{"formula": "HfInH", "sg": "P6̄m2, #187", "xc": "r2SCAN", "Fermi-level density of states [per eV per atom]": 0.26}
{"formula": "La₅Au₂", "sg": "C2/c, #15", "xc": "r2SCAN", "Fermi-level density of states [per eV per atom]": 1.03}
{"formula": "Sc₃AsTe", "sg": "P2₁/m, #11", "xc": "r2SCAN", "Fermi-level density of states [per eV per atom]": 0.54}
{"formula": "Ca₃La₂Ir₂", "sg": "C2/m, #12", "xc": "r2SCAN", "Fermi-level density of states [per eV per atom]": 0.40}
{"formula": "YRh₂PdB", "sg": "P4/mmm, #123", "xc": "r2SCAN", "Fermi-level density of states [per eV per atom]": 0.050}
{"formula": "CaLaCuSi₃", "sg": "Fmmm, #69", "xc": "r2SCAN", "Fermi-level density of states [per eV per atom]": 0.42}
{"formula": "CuAu7", "sg": "Fm-3m", "xc": "r2SCAN", "Fermi-level density of states [per eV per atom]": 0.26}
{"formula": "BaV₇O₉", "sg": "P4/mmm, #123", "xc": "r²SCAN+U", "Fermi-level density of states [per eV per atom]": 0.13}
{"formula": "BaPtSb", "sg": "P-6m2", "xc": "r²SCAN+rVV10", "Fermi-level density of states [per eV per atom]": 0.60}
{"formula": "ScMgRh2", "sg": "P4/mmm", "xc": "r2SCAN", "Fermi-level density of states [per eV per atom]": 0.35}
{"formula": "TiNb₅C₄", "sg": "C2/m, #12", "xc": "r2SCAN", "Fermi-level density of states [per eV per atom]": 0.38}
{"formula": "Ba₂Pd₅In₄", "sg": "Fmmm, #69", "xc": "r2SCAN", "Fermi-level density of states [per eV per atom]": 0.43}
{"formula": "ordered MoTe₀.₅Se₁.₅", "sg": "Pm, #6", "xc": "r²SCAN+rVV10", "Fermi-level density of states [per eV per atom]": 0.12}
{"formula": "Ba6InSi2", "sg": "Immm", "xc": "r2SCAN", "Fermi-level density of states [per eV per atom]": 0.21}
{"formula": "Ti6SiC4", "sg": "Cmcm", "xc": "r2SCAN", "Fermi-level density of states [per eV per atom]": 0.30}
{"formula": "Pa₃N₄Se", "sg": "P4/mmm, #123", "xc": "r2SCAN", "Fermi-level density of states [per eV per atom]": 0.19}
{"formula": "Ba₆Ag₃Ge₅", "sg": "Cm, #8", "xc": "r2SCAN", "Fermi-level density of states [per eV per atom]": 0.29}
{"formula": "Y₂Al", "sg": "Cmcm, #63", "xc": "r2SCAN", "Fermi-level density of states [per eV per atom]": 0.80}
{"formula": "Y₇Co₆Sn₂₃", "sg": "P3̄m1, #164", "xc": "r2SCAN", "Fermi-level density of states [per eV per atom]": 0.26}
{"formula": "Y₃MoC₃", "sg": "Cmcm, #63", "xc": "r2SCAN", "Fermi-level density of states [per eV per atom]": 0.34}
{"formula": "ZrRuPt₂", "sg": "P4/mmm, #123", "xc": "r2SCAN", "Fermi-level density of states [per eV per atom]": 0.62}
{"formula": "MnIn12", "sg": "Im-3", "xc": "r2SCAN", "Fermi-level density of states [per eV per atom]": 0.39}
{"formula": "TaNiB", "sg": "P2₁/m, #11", "xc": "r2SCAN", "Fermi-level density of states [per eV per atom]": 0.30}
{"formula": "Sr₂Ag₄SnSb₃", "sg": "P4̄m2, #115", "xc": "r²SCAN+rVV10", "Fermi-level density of states [per eV per atom]": 0.31}